Within hybrid DFT (HSE06), Sr3PtAs2 (R-3c) is found to have a unit cell volume (hexagonal axes) of 1093 Å³, a number of atoms in the cell of 36 and a volume per atom of 30.36 Å³.
Mg$_{2}$Pt (I4/mcm, no. 140) was studied in DFT (r2SCAN), where its unit cell volume (Z = 4) equals 224.6 Å³ and its volume per atom equals 18.72 Å³.
Within DFT (r2SCAN), Ba$_{2}$O$_{5}$Y$_{2}$ (P4/mmm, no. 123) is found to have a unit cell volume of 162.0 Å³, a number of formula units Z of 1 and a volume per atom of 18.00 Å³.
Mn$_{2}$NiSe$_{4}$ (C2/m, no. 12) was studied in r²SCAN+rVV10, where its unit cell volume (Z = 2) equals 261.7 Å³ and its volume per atom equals 18.69 Å³.
Within PET-MAD-S 1.6 (machine-learned potential), F$_{6}$InNaSn (P312, no. 149) is found to have a unit cell volume (Z = 1) of 165.1 Å³ and a volume per atom of 18.35 Å³.
Cd$_{2}$Ni$_{5}$Zn$_{5}$ (P-3m1, no. 164) was studied in RPBE, where its unit cell volume (12 atoms) equals 176.6 Å³.
Within RPBE, As$_{2}$BaCu$_{2}$ (C2/m, no. 12) is found to have a unit cell volume (Z = 2) of 221.3 Å³.
Within DFT (r2SCAN), Rb7Au4H (C2/m) is found to have a unit cell volume of 946.6 Å³, a number of formula units Z of 2 and a volume per atom of 39.44 Å³.
Within DFT (r2SCAN), Ca$_{2}$LiSi (Fm-3m, no. 225) is found to have a unit cell volume of 385.6 Å³, a number of formula units Z of 4 and a volume per atom of 24.10 Å³.
AlRe$_{2}$ (I4/mmm, no. 139) was studied in revPBE, where its unit cell volume equals 87.60 Å³ and its number of formula units Z equals 2.
Within TM, rock salt CaO is found to have a unit cell volume (8 atoms) of 111.4 Å³.
Ga$_{2}$Ra$_{2}$Se$_{5}$ (Pbca, no. 61) was studied in r²SCAN+rVV10, where its unit cell volume equals 2175 Å³, its number of formula units Z equals 8 and its volume per atom equals 30.21 Å³.
NbRuCu2 (P4/mmm) was studied in DFT (r2SCAN), where its unit cell volume (Z = 1) equals 54.48 Å³.
Within DFT (LDA), Bi$_{2}$CdSe$_{2}$Te$_{2}$ (C2, no. 5) is found to have a unit cell volume (14 atoms) of 416.7 Å³.
Ga$_{2}$InO$_{6}$Y (P-3m1, no. 164) was studied in PET-OMAD-S (machine-learned potential), where its unit cell volume equals 119.4 Å³ and its number of formula units Z equals 1.
Within DFT (r2SCAN), Nb$_{7}$O$_{8}$ (Cmmm, no. 65) is found to have a unit cell volume (Z = 2) of 373.2 Å³ and a volume per atom of 12.44 Å³.
LuOF (P4/nmm) was studied in vdW-DF-cx, where its unit cell volume (Z = 2) equals 65.70 Å³.
AlCrPt$_{2}$ (P4/mmm, no. 123) was studied in DFT (r2SCAN), where its unit cell volume (Z = 1) equals 58.48 Å³.
Within DFT (r2SCAN), Mn$_{3}$Zn$_{11}$ (Immm, no. 71) is found to have a unit cell volume (Z = 2) of 410.5 Å³.
Within DFT (PBEsol), Ba$_{4}$CuLi$_{3}$Pd$_{4}$Zn$_{4}$ (R3m, no. 160) is found to have a unit cell volume (hexagonal axes) of 1109 Å³ and a number of formula units Z of 3.
CrMg$_{14}$Sn (Amm2, no. 38) was studied in DFT (r2SCAN), where its unit cell volume equals 704.3 Å³ and its number of formula units Z equals 2.
O$_{6}$ThTi$_{2}$ (C2/c, no. 15) was studied in DFT (PBEsol), where its unit cell volume (36 atoms) equals 430.5 Å³.
Within DFT (r2SCAN), AcHgLi$_{12}$ (Fm-3c, no. 226) is found to have a unit cell volume of 2505 Å³, a number of formula units Z of 8 and a volume per atom of 22.37 Å³.
Within vdW-DF, K2NiF4-type Ba$_{2}$O$_{4}$Pb is found to have a unit cell volume (14 atoms) of 272.3 Å³.